DFT results

| Crystal | Space group | Theory | Result |
|---|---|---|---|
| tetragonal NbPdBi | #139 | r²SCAN | per-atom electron population of the occupied Nb(4d) states 4.3; Nb 4d-band center vs. EF (occupied states) -2.18 eV; per-atom electron population of the occupied Pd(4d) states 9.2; Pd 4d-band center vs. EF (occupied states) -3.39 eV; per-atom electron population of the occupied Bi(6s) states 1.7; Bi 6s-band center vs. EF (occupied states) -11.03 eV |
| La2Ir3PtSn4 | P-4m2 | r²SCAN | per-atom electron population of the occupied La(5d) states 2.0; La 5d-band center vs. EF (occupied states) -2.47 eV; per-atom electron population of the occupied La(4f) states 0.2; La 4f-band center vs. EF (occupied states) -1.74 eV; per-atom electron population of the occupied Ir(5d) states 8.2; Ir 5d-band center vs. EF (occupied states) -2.53 eV |
| hexagonal Sc₄C₂BiAs | #187 | r²SCAN | per-atom electron population of the occupied Sc(3d) states 1.7; per-atom electron population of the occupied C(2p) states 3.5; C 2p-band center vs. EF (occupied states) -2.10 eV; per-atom electron population of the occupied Bi(6s) states 1.8; Bi 6s-band center vs. EF (occupied states) -11.31 eV; per-atom electron population of the occupied Bi(6p) states 3.6 |
| tetragonal RhZn₂ | #141 | r²SCAN | per-atom electron population of the occupied Rh(4d) states 8.8; Rh 4d-band center vs. EF (occupied states) -2.29 eV; per-atom electron population of the occupied Zn(3d) states 10; Zn 3d-band center vs. EF (occupied states) -7.48 eV |